Computed values

* ZnMnCrS4 (Imma), (001) surface, ending in 2 S over 2 Mn: r2SCAN E_vac − EF 5.79 eV
* CsHg (P-1), (100) surface, ending in Cs over Cs and Hg: r2SCAN E_vac − EF 1.86 eV
* LaIr2Si2(105) slab (I4/mmm, #139): r2SCAN E_vac − EF 3.49 eV
* Mn2Hg5(100) slab (P4/mbm, #127), film 9.7 angstroms in thickness: HSEsol E_vac − EF 4.10 eV
* FeCo2B(122) slab (Pnma, #62): r2SCAN E_vac − EF 4.68 eV
* CeCu2Si2(100) slab (I4/mmm, #139), film 4.0 angstroms in thickness: HISS E_vac − EF 3.99 eV
* YPtAg(010) slab (Cmcm, #63), film 4.8 angstroms in thickness: r2SCAN E_vac − EF 2.61 eV
* YbHg2(10-12) slab (P6/mmm, #191): r2SCAN E_vac − EF 3.30 eV
* RbHg2(011) slab (Imma, #74), Rb-terminated, with Hg beneath: r2SCAN E_vac − EF 2.23 eV
* ScPd5S(100) slab (P4/mmm, #123), ScPd2-terminated, with Pd3S beneath: r2SCAN E_vac − EF 4.11 eV
* Sr5MgIn4, (110) surface slab, thickness ≈ 9 Å, Hg substituted for the outermost In: HSE06 E_vac − EF 2.79 eV
* Ti2C (dititanium carbide), (100) surface slab, thickness ≈ 10 Å, Zr substituted for the outermost Ti: r2SCAN (remark: doubtful) E_vac − EF 3.62 eV
* URhIn(11-21) slab (P-62m, #189), RhIn-terminated, with U beneath: r2SCAN E_vac − EF 3.91 eV
* Y2CuSe(100) slab (Cmcm, #63), film 3.9 angstroms in thickness: HSE06 E_vac − EF 2.84 eV
* TaNb2B4(101) slab (Immm, #71), B-terminated, with Nb beneath: r2SCAN E_vac − EF 4.22 eV
* RuCoNi (Pmm2), (010) surface, 5.3 Å film: r2SCAN (remark: doubtful) E_vac − EF 4.66 eV
* Pt5AlP (P4/mmm), (100) surface, ending in Pt2Al over Pt3P: r2SCAN E_vac − EF 4.85 eV
* Mg2TaB4(0001) slab (R-3m, #166): r2SCAN E_vac − EF 4.43 eV
* RuSn4(110) slab (Ccce, #68), film 5.5 angstroms in thickness: r2SCAN E_vac − EF 4.56 eV
* Pd5Ga3(010) slab (Pbam, #55), terminated by a half layer of Pd, with PdGa beneath: r2SCAN E_vac − EF 4.68 eV
* DyZn12 (I4/mmm), (110) surface, ending in 2 Zn over 2 Zn and DyZn2: r2SCAN E_vac − EF 4.38 eV
* PtBi2 (platinum dibismuthide) (Pnnm, #58), (100) surface, film 11.2 angstroms in thickness: HISS+SOC E_vac − EF 4.37 eV
* Mn3Fe2Si3 (P63/mcm), (0001) surface, ending in Mn3Si3 over 2 Fe: r2SCAN E_vac − EF 4.38 eV
* TaNb6Al (Pm-3), (211) surface: r2SCAN E_vac − EF 3.91 eV